Ge (germanium), substitutional gallium dopant neighboring a germanium vacancy (Ga_Ge–Va_Ge) by HSE (remark: shallow levels aren't counted) -> highest stable charge 0 e, lowest stable charge -3 e
Zr₂Si/Si(001) metal-semiconductor junction, with segregated In by r²SCAN -> interface energy 0.70 J/m²